| formula | space group | functional | result |
|---|---|---|---|
| RhSi2 | I4/mcm | GGA-PBEsol | cell volume V (12 atoms) 166.6 Å³ |
| AlOs3Tc4 | Pm | r²SCAN | cell volume V (Z = 9) 1018 Å³ |
| ScSbS3 | Pnma | HSE | cell volume V (20 atoms) 474.8 Å³ |
| Ni2LaGe2 | I4/mmm | r²SCAN | cell volume V 173.2 Å³; number of formula units Z 2 |
| AgNaSe | P4/nmm | optB88-vdW | cell volume V (6 atoms) 133.6 Å³ |
| AlAgV2 | P4/nmm | r²SCAN | cell volume V 1088 Å³; number of atoms in the cell 72 |
| Al2V3C2N3 | R3m | GGA-PBEsol | cell volume V (hexagonal axes) 257.7 Å³; number of atoms in the cell 30; volume per atom 8.591 Å³ |
| Zn2AuGe | P63/mmc | OFR2 | cell volume V (Z = 2) 137.3 Å³ |
| CdPd5As | P4/mmm | MACE-MPA-0 (machine-learned potential) | cell volume V 116.2 Å³; number of formula units Z 1 |
| Zr2HfO6 | P-3m1 | GGA-PBE | cell volume V (9 atoms) 99.66 Å³ |
| LaCuAuAg | R3m | SevenNet-l3i5 (machine-learned potential) | cell volume V (hexagonal axes, Z = 3) 262.7 Å³ |
| PtLaAsO | P4/nmm | r2SCAN+rVV10 | cell volume V 147.8 Å³; number of atoms in the cell 8 |
| Sr3BaI4Br4 | Pm | r²SCAN | cell volume V 419.1 Å³; number of atoms in the cell 12 |
| VAgBaTe3 | P21/m | PET-OMat-S (machine-learned potential) | cell volume V 355.0 Å³; number of atoms in the cell 12; volume per atom 29.58 Å³ |
| Ga4AsPSb2 | I-4 | HSE | cell volume V 400.0 Å³; number of atoms in the cell 16; volume per atom 25.00 Å³ |
| Co5PdNi | Cm | EAM (force field) | cell volume V 164.7 Å³; number of formula units Z 2 |
| TaNb2V2 | Cmcm | DFT-LDA | cell volume V (20 atoms) 308.7 Å³; volume per atom 15.43 Å³ |
| TaSn2Se4Te2 | C2/m | r2SCAN+D3(BJ) | cell volume V (Z = 2) 497.6 Å³ |
| OsOCl2 | Immm | r2SCAN+D3(BJ) | cell volume V 147.1 Å³; number of atoms in the cell 8 |
| YAl3S6 | P4/ncc | r2SCAN+rVV10 | cell volume V 893.2 Å³; number of atoms in the cell 40 |
| AuPtBa2N | P4/mmm | r2SCAN+rVV10 | cell volume V 124.7 Å³; number of formula units Z 1 |
| FeCo2F6 | P42/mnm | r2SCAN+U | cell volume V 213.5 Å³; number of formula units Z 2 |
| Ga4ZnCa | P-6m2 | GGA-PBE | cell volume V 122.3 Å³; number of formula units Z 1; volume per atom 20.39 Å³ |
| NbMg2N3 | C2/c | HSE | cell volume V 292.3 Å³; number of atoms in the cell 24 |
| Pu3AlTl2O12 | C2/m | r²SCAN | cell volume V (Z = 2) 595.8 Å³; volume per atom 16.55 Å³ |
| RhNi4La | Cmmm | r²SCAN | cell volume V (Z = 2) 176.0 Å³; volume per atom 14.67 Å³ |
| GaInLa2 | Fm-3m | r²SCAN | cell volume V 464.5 Å³; number of atoms in the cell 16 |
| SnSb2S2Te2 | R3m | DFT-LDA | cell volume V (hexagonal axes, 21 atoms) 557.3 Å³ |
| Ge5Si3 | P3m1 | Tersoff (force field) | cell volume V 172.8 Å³; number of formula units Z 1 |
| Mn4CuO8 | C2/m | r2SCAN+U | cell volume V 302.9 Å³; number of formula units Z 2 |
| RuMoSi | F-43m | GGA-PBE | cell volume V (12 atoms) 195.7 Å³ |
| NiAs-type MgSe | - | DFT-LDA | cell volume V 78.70 Å³; number of atoms in the cell 4 |